MgCdS2 (Cmmm)
functional: r²SCAN+rVV10
conventional cell volume (16 atoms): 397.0 Å³
volume per atom: 24.81 Å³

Nb₄NiPt₃Si₈ (#121)
functional: PET-OMat-S (machine-learned potential)
conventional cell volume: 486.5 Å³
number of formula units Z: 2

Fe3RuCo2Ni2 (Fmm2)
functional: DFT (PBEsol)
conventional cell volume (Z = 4): 349.8 Å³

MnP-type PdSi (#62)
functional: r2SCAN meta-GGA
conventional cell volume: 118.1 Å³
number of atoms in the cell: 8